{"compound": "LaLiO2", "space_group": "C2/m, monoclinic", "method": "MACE-MPA-0 (machine-learned potential)", "conventional cell volume [Å³]": 144.0, "number of atoms in the cell": 8, "volume per atom [Å³]": 18.01}
{"compound": "CuSbSe2", "space_group": "Cmc21, orthorhombic", "method": "optB86b-vdW", "conventional cell volume [Å³]": 391.7, "number of atoms in the cell": 16}
{"compound": "AlGa2InO6", "space_group": "Pna21, orthorhombic", "method": "DFT-r2SCAN", "conventional cell volume [Å³]": 426.8, "number of formula units Z": 4}
{"compound": "CsKNa2Mg4P4", "space_group": "I4mm", "method": "DFT-r2SCAN", "conventional cell volume [Å³]": 614.7, "number of formula units Z": 2, "volume per atom [Å³]": 25.61}
{"compound": "Al2GaBN4", "space_group": "Cm, monoclinic", "method": "DFT-PBE", "conventional cell volume (16 atoms) [Å³]": 155.2}
{"compound": "MnNiPo2O6", "space_group": "R3, rhombohedral", "method": "r²SCAN+U", "conventional cell volume (hexagonal axes) [Å³]": 396.9, "number of formula units Z": 3}
{"compound": "Zr3Ir2Cu", "space_group": "Cmmm", "method": "SevenNet-0 (machine-learned potential)", "remark": "doubtful: it relaxed to a cell whose proportions differ from the given one's by over 8%", "conventional cell volume (Z = 2) [Å³]": 216.3}
{"compound": "ScSb2Te2", "space_group": "R-3m, rhombohedral", "method": "r²SCAN+rVV10", "conventional cell volume (hexagonal axes, 15 atoms) [Å³]": 456.4, "volume per atom [Å³]": 30.43}
{"compound": "Ti2SnO6", "space_group": "P42/mnm", "method": "r²SCANh", "conventional cell volume (18 atoms) [Å³]": 195.3}
{"compound": "Ca2BaSe2S", "space_group": "Imm2, orthorhombic", "method": "DFT-PBEsol", "conventional cell volume (Z = 2) [Å³]": 332.5}
{"compound": "SnCuScMg", "space_group": "F-43m, cubic", "method": "PET-OMAD-S (machine-learned potential)", "conventional cell volume (Z = 4) [Å³]": 299.7}
{"compound": "SbF3", "space_group": "P4/nmm", "method": "r²SCAN+rVV10", "conventional cell volume [Å³]": 179.2, "number of formula units Z": 2}
{"compound": "CaC2O5", "space_group": "R-3c, rhombohedral", "method": "DFT-r2SCAN", "conventional cell volume (hexagonal axes) [Å³]": 464.2, "number of atoms in the cell": 48, "volume per atom [Å³]": 9.670}
{"compound": "Ti3Si", "space_group": "Pm-3n, cubic", "method": "optB86b-vdW", "conventional cell volume (8 atoms) [Å³]": 122.5, "volume per atom [Å³]": 15.31}
{"compound": "MgBa3Te4", "space_group": "Pm-3m, cubic", "method": "SCAN+rVV10", "conventional cell volume [Å³]": 321.2, "number of atoms in the cell": 8}
{"compound": "SiGe2N4", "space_group": "P21/m, monoclinic", "method": "PET-OMat-S (machine-learned potential)", "conventional cell volume (Z = 2) [Å³]": 167.7}
{"compound": "MgZnO2", "space_group": "Pmn21", "method": "DFT-PBEsol", "conventional cell volume [Å³]": 98.79, "number of atoms in the cell": 8, "volume per atom [Å³]": 12.35}
{"compound": "MgPbTeO6", "space_group": "P-31c, trigonal", "method": "DFT-r2SCAN", "conventional cell volume (Z = 2) [Å³]": 212.2, "volume per atom [Å³]": 11.79}
{"compound": "Zr8Bi15LuO40", "space_group": "P1, triclinic", "method": "r²SCANh", "conventional cell volume (Z = 1) [Å³]": 849.3}
{"compound": "NbMo2WTe8", "space_group": "Pm, monoclinic", "method": "PBE+D3(BJ)", "conventional cell volume [Å³]": 290.9, "number of atoms in the cell": 12}
{"compound": "Ir3CoRh4Mn4Si4", "space_group": "P-43m, cubic", "method": "DFT-PBEsol", "conventional cell volume [Å³]": 204.7, "number of atoms in the cell": 16, "volume per atom [Å³]": 12.80}
{"compound": "Cu6Au5Ag4", "space_group": "R3, rhombohedral", "method": "DFT-PBEsol", "conventional cell volume (hexagonal axes) [Å³]": 718.2, "number of formula units Z": 3}
{"compound": "MgNi2O4", "space_group": "Pmmn", "method": "r²SCAN+U", "conventional cell volume [Å³]": 279.2, "number of formula units Z": 4}
{"compound": "HfTa2VC3", "space_group": "R3m", "method": "DFT-r2SCAN", "conventional cell volume (hexagonal axes) [Å³]": 254.4, "number of atoms in the cell": 21}